{"formula": "non-crystalline SiMgOxNy (Si:Mg = 64:36, O:N = 71:29)", "xc": "r²SCAN+rVV10", "remark": "a learned potential made the glass", "Cahill–Pohl κ_min at 300 K [W/(m·K)]": 1.3, "Cahill-Pohl lower limit to the thermal conductivity at high T [W/(m·K)]": 1.7, "longitudinal elastic wave speed [km/s]": 7.46, "shear sound velocity [km/s]": 4.22}
{"formula": "non-crystalline AlSiLaOxNy (Al:Si:La = 61:21:18, O:N = 60:40)", "xc": "r²SCAN+rVV10", "remark": "a learned potential made the glass", "Cahill–Pohl κ_min at 300 K [W/(m·K)]": 1.2, "Cahill-Pohl lower limit to the thermal conductivity at high T [W/(m·K)]": 1.5, "longitudinal elastic wave speed [km/s]": 6.90, "shear sound velocity [km/s]": 3.84}
{"formula": "non-crystalline As0.4Te0.33Se0.27", "xc": "r²SCAN+rVV10", "remark": "a learned potential made the glass; its conductivities tend to be high", "Cahill–Pohl κ_min at 300 K [W/(m·K)]": 0.25, "Cahill-Pohl lower limit to the thermal conductivity at high T [W/(m·K)]": 0.25, "longitudinal elastic wave speed [km/s]": 2.16, "shear sound velocity [km/s]": 1.14}
{"formula": "non-crystalline As0.21Sb0.32Te0.47", "xc": "r²SCAN+rVV10", "remark": "a learned potential made the glass; its conductivities tend to be high", "Cahill–Pohl κ_min at 300 K [W/(m·K)]": 0.26, "Cahill-Pohl lower limit to the thermal conductivity at high T [W/(m·K)]": 0.27, "longitudinal elastic wave speed [km/s]": 2.36, "shear sound velocity [km/s]": 1.27}
{"formula": "non-crystalline B0.58Ge0.18Si0.18Zn0.06O1.65", "xc": "r²SCAN+rVV10", "remark": "a learned potential made the glass; the cells have voids", "Cahill–Pohl κ_min at 300 K [W/(m·K)]": 0.78, "Cahill-Pohl lower limit to the thermal conductivity at high T [W/(m·K)]": 0.83, "longitudinal elastic wave speed [km/s]": 4.00, "shear sound velocity [km/s]": 2.33}
{"formula": "non-crystalline Ga0.14Te0.22Se0.64", "xc": "r²SCAN+rVV10", "remark": "a learned potential made the glass; its conductivities tend to be high", "Cahill–Pohl κ_min at 300 K [W/(m·K)]": 0.27, "Cahill-Pohl lower limit to the thermal conductivity at high T [W/(m·K)]": 0.28, "longitudinal elastic wave speed [km/s]": 2.33, "shear sound velocity [km/s]": 1.27}
{"formula": "non-crystalline In0.34Mg0.3Zn0.25Ga0.11O1.225", "xc": "r²SCAN+rVV10", "remark": "a learned potential made the glass", "Cahill–Pohl κ_min at 300 K [W/(m·K)]": 0.99, "Cahill-Pohl lower limit to the thermal conductivity at high T [W/(m·K)]": 1.1, "longitudinal elastic wave speed [km/s]": 5.42, "shear sound velocity [km/s]": 2.71}
{"formula": "non-crystalline Al0.84Zr0.16O1.58", "xc": "r²SCAN+rVV10", "remark": "a learned potential made the glass", "Cahill–Pohl κ_min at 300 K [W/(m·K)]": 1.4, "Cahill-Pohl lower limit to the thermal conductivity at high T [W/(m·K)]": 1.8, "longitudinal elastic wave speed [km/s]": 7.62, "shear sound velocity [km/s]": 4.11}
{"formula": "non-crystalline As0.39Te0.13Se0.48", "xc": "r²SCAN+rVV10", "remark": "a learned potential made the glass; its conductivities tend to be high", "Cahill–Pohl κ_min at 300 K [W/(m·K)]": 0.25, "Cahill-Pohl lower limit to the thermal conductivity at high T [W/(m·K)]": 0.26, "longitudinal elastic wave speed [km/s]": 2.17, "shear sound velocity [km/s]": 1.14}
{"formula": "amorphous Si75Zr25 oxynitride with 40% N", "xc": "r²SCAN+rVV10", "remark": "a learned potential made the glass", "Cahill–Pohl κ_min at 300 K [W/(m·K)]": 1.2, "Cahill-Pohl lower limit to the thermal conductivity at high T [W/(m·K)]": 1.5, "longitudinal elastic wave speed [km/s]": 6.96, "shear sound velocity [km/s]": 3.85}
{"formula": "non-crystalline Si0.63Li0.25Na0.12O1.445", "xc": "r²SCAN+rVV10", "remark": "a learned potential made the glass", "Cahill–Pohl κ_min at 300 K [W/(m·K)]": 1.1, "Cahill-Pohl lower limit to the thermal conductivity at high T [W/(m·K)]": 1.2, "longitudinal elastic wave speed [km/s]": 5.61, "shear sound velocity [km/s]": 3.36}
{"formula": "non-crystalline Hf0.6Zr0.33Sr0.07O1.93", "xc": "r²SCAN+rVV10", "remark": "a learned potential made the glass", "Cahill–Pohl κ_min at 300 K [W/(m·K)]": 0.94, "Cahill-Pohl lower limit to the thermal conductivity at high T [W/(m·K)]": 1.0, "longitudinal elastic wave speed [km/s]": 4.94, "shear sound velocity [km/s]": 2.65}